First-principles data

InSc3O6 (space group Cm) by LDA -> cell volume 238.5 Å³, number of atoms in the cell 20
CrHf(BO3)2 (space group P-1) by r²SCAN+U -> unit cell volume (Z = 1) 103.1 Å³, volume per atom 10.31 Å³
CaPdCu (space group Imma) by PBEsol -> cell volume V 207.2 Å³, number of formula units Z 4, volume per atom 17.27 Å³
YSc2AlN4 (space group R-3m) by PBEsol -> unit cell volume (hexagonal axes) 269.6 Å³, number of formula units Z 3